Calculated properties

r2SCAN meta-GGA gives NiPt2In4 (space group R-3m, No. 166) a bulk modulus B of 105 GPa.

DFT (PBEsol) gives Na2InAsIBr5 (space group P1, No. 1) a bulk modulus B of 18 GPa.

r2SCAN meta-GGA gives BaAuIn (space group P-62m, No. 189) a bulk modulus B of 38 GPa.

r2SCAN meta-GGA predicts that Nb2Ru3Ir3 (space group Pmmm, No. 47) has a bulk modulus B of 314 GPa.